{"compound": "mercury vanadium oxide Hg3V2O6", "space_group": "#2", "method": "HSEsol", "net spin moment [Bohr magnetons per atom]": 0.00}
{"compound": "scandium iron silver carbide Sc2FeAgC", "space_group": "#123", "method": "r2SCAN", "net spin moment [Bohr magnetons per atom]": 0.00}
{"compound": "vanadium tungsten oxide VWO4", "space_group": "#11", "system": "superlattice with 4/4 periodicity", "method": "HSE06", "net spin moment [Bohr magnetons per atom]": 0.24}
{"compound": "intermetallic CaCrRh2", "space_group": "#123", "system": "under an applied pressure of 9 GPa", "method": "PBEsol", "net spin moment [Bohr magnetons per atom]": 0.49}
{"compound": "intermetallic MnAl2", "space_group": "#227", "method": "r2SCAN", "net spin moment [Bohr magnetons per atom]": 0.00}
{"compound": "MgZrAs2Se6", "space_group": "P1", "method": "r2SCAN+rVV10", "net spin moment [Bohr magnetons per atom]": 0.00}
{"compound": "LiFeSi2O6", "space_group": "#15", "method": "r2SCAN+U", "net spin moment [Bohr magnetons per atom]": 0.00}
{"compound": "barium chromium tantalum oxide Ba4CrTa3O12", "space_group": "#229", "method": "r2SCAN+U", "net spin moment [Bohr magnetons per atom]": 0.05}
{"compound": "CuMn7(PO4)12", "space_group": "P1", "method": "r2SCAN+U", "net spin moment [Bohr magnetons per atom]": 0.06}
{"compound": "intermetallic Gd3Al", "space_group": "#99", "method": "PBEsol", "remark": "not the ground state", "net spin moment [Bohr magnetons per atom]": 0.00}
{"compound": "tin rhenium fluoride SnReF6", "space_group": "#148", "system": "constrained to the PbReF6 lattice", "method": "PBEsol", "net spin moment [Bohr magnetons per atom]": 0.38}
{"compound": "GaCrTeO6", "space_group": "#102", "method": "r2SCAN+U", "net spin moment [Bohr magnetons per atom]": 0.00}
{"compound": "manganese zinc gallium carbide Mn4ZnGaC2", "space_group": "#187", "method": "r2SCAN", "net spin moment [Bohr magnetons per atom]": 1.23}
{"compound": "Rh3B", "space_group": "Pnma", "method": "r2SCAN", "net spin moment [Bohr magnetons per atom]": 0.00}
{"compound": "strontium bismuth oxide SrBi2O6", "space_group": "#162", "method": "r2SCAN", "net spin moment [Bohr magnetons per atom]": 0.00}
{"compound": "Cs2BaIrO4", "space_group": "I-4m2", "method": "r2SCAN0", "remark": "not the ground state", "net spin moment [Bohr magnetons per atom]": 0.00}
{"compound": "tetragonal indium monotelluride", "space_group": "#140", "method": "r2SCAN+rVV10", "net spin moment [Bohr magnetons per atom]": 0.00}
{"compound": "MAX-phase V2GaN", "method": "r2SCAN", "net spin moment [Bohr magnetons per atom]": 0.00}
{"compound": "LuGeSe3", "space_group": "#163", "method": "HSE06+D3", "net spin moment [Bohr magnetons per atom]": 0.00}
{"compound": "Ca4Rh3", "space_group": "C2/c", "method": "r2SCAN", "net spin moment [Bohr magnetons per atom]": 0.00}
{"compound": "CsTlVF2Br4", "space_group": "#119", "method": "r2SCAN", "net spin moment [Bohr magnetons per atom]": 0.11}
{"compound": "intermetallic Sc4CoNi2", "space_group": "#166", "method": "r2SCAN", "net spin moment [Bohr magnetons per atom]": 0.00}
{"compound": "intermetallic LiMg2Ni3", "space_group": "#194", "method": "r2SCAN", "net spin moment [Bohr magnetons per atom]": 0.00}
{"compound": "Ca3Mg2RuO3", "space_group": "P4/nmm", "method": "r2SCAN+rVV10", "net spin moment [Bohr magnetons per atom]": 0.00}